Calculated properties

Bi1 Li4 O6 Tl1 (P2/c) by r²SCAN -> unit-cell volume (24 atoms) 258.5 Å³
Au1 Cr4 Ga1 S8 (F4̄3m) by r²SCAN -> unit cell volume (Z = 4) 1021 Å³
rock-salt InSb (Fm-3m) by PET-OMat-S (machine-learned potential) -> cell volume V 232.4 Å³, number of formula units Z 4
ordered Al₀.₇₅Ga₀.₂₅As (P4̄3m) by GGA-PBEsol -> volume of the conventional unit cell (8 atoms) 182.4 Å³
ordered Ca₀.₅Sr₀.₅SnO₃ (P4/mmm) by MACE-MPA-0 (machine-learned potential) -> cell volume (10 atoms) 136.7 Å³, volume per atom 13.67 Å³
Al1 Mo2 (I4/mcm) by r²SCAN -> conventional cell volume (Z = 4) 184.0 Å³, volume per atom 15.33 Å³
Al1 In4 N2 P3 (R3m) by r²SCAN -> unit cell volume (hexagonal axes, Z = 3) 609.1 Å³
α-lead(IV) oxide (Pbcn) by r²SCAN -> cell volume V 165.3 Å³, number of formula units Z 4
Eu4MnS5 (I4) by GGA-PBE -> conventional cell volume 473.6 Å³, number of formula units Z 2, volume per atom 23.68 Å³
PdCuSn2 (P3m1) by GGA-PBEsol -> cell volume V (Z = 3) 227.6 Å³
La1 O8 Y3 (Cm) by GGA-PBEsol -> conventional cell volume (Z = 2) 315.1 Å³, volume per atom 13.13 Å³
Ga1 N4 Sc3 (C2/m) by PET-OMat-S+D3(BJ) (machine-learned potential) -> unit cell volume 348.5 Å³, number of formula units Z 4, volume per atom 10.89 Å³
CsN₃ (cesium azide) (R3̄m) by r²SCAN -> conventional cell volume (hexagonal axes, 12 atoms) 333.7 Å³, volume per atom 27.80 Å³
B3 N1 P2 (P3m1) by GGA-PBEsol -> unit-cell volume (Z = 1) 58.23 Å³, volume per atom 9.706 Å³
Al1 As2 Ga1 (P3m1) by MACE-MPA-0+D3(BJ) (machine-learned potential) -> unit cell volume 91.81 Å³, number of formula units Z 1
Mg1 S6 Se2 Zn7 (P3m1) by GGA-PBEsol -> cell volume V 326.1 Å³, number of formula units Z 1
As1 Sn1 Te3 Tl1 (P2₁/m) by r2SCAN+rVV10 -> unit-cell volume (12 atoms) 399.2 Å³, volume per atom 33.27 Å³
Co2 Fe2 Ni3 Pt1 (P4mm) by EAM (force field) -> volume of the conventional unit cell (Z = 1) 91.22 Å³
Rh2SnSb (Pmc21) by r²SCAN -> cell volume V (Z = 2) 148.4 Å³, volume per atom 18.55 Å³
FrNaCuPo2 (I-4m2) by PET-MAD-S 1.6 (machine-learned potential) (remark: doubtful: it relaxed to a cell whose proportions differ from the given one's by over 8%) -> unit cell volume (10 atoms) 350.4 Å³
Ba1 F1 N1 Zn1 (P4/nmm) by PET-MAD-S 1.6 (machine-learned potential) -> unit cell volume (8 atoms) 128.5 Å³, volume per atom 16.06 Å³
Hf1 O9 V3 (Cc) by r2SCAN+U -> unit-cell volume 710.3 Å³, number of atoms in the cell 52
Co5 Si8 Tm9 (Immm) by GGA-PBE -> unit cell volume 794.6 Å³, number of atoms in the cell 44, volume per atom 18.06 Å³
Fe1 O8 Ta2 Zn2 (C2/c) by r2SCAN+U -> unit-cell volume 591.2 Å³, number of atoms in the cell 52
La3YCu4 (P4/mmm) by r²SCAN -> unit cell volume 186.5 Å³, number of formula units Z 1
Co1 Fe2 Sn1 (F4̄3m) by r²SCAN -> unit-cell volume 213.0 Å³, number of formula units Z 4, volume per atom 13.31 Å³
Cd1 Cu1 Li1 Se4 Si1 (I4̄) by HSEsol -> unit cell volume (Z = 2) 365.3 Å³
Si3 V2 Zn1 (C2) by r²SCAN -> volume of the unit cell (Z = 24) 1843 Å³
Co1 Fe2 Ni1 P4 Pd4 (I4̄2m) by HSE06 -> conventional cell volume 294.8 Å³, number of atoms in the cell 24, volume per atom 12.28 Å³
Bi1 Sc2 (P4/nmm) by r2SCAN+rVV10 -> unit cell volume 145.5 Å³, number of formula units Z 2, volume per atom 24.25 Å³
Hg11 Tl1 (P6/mmm) by r2SCAN+rVV10 -> unit cell volume 301.0 Å³, number of atoms in the cell 12
Au1 Hf1 Na1 O3 (Imma) by r²SCAN -> unit cell volume (24 atoms) 433.2 Å³, volume per atom 18.05 Å³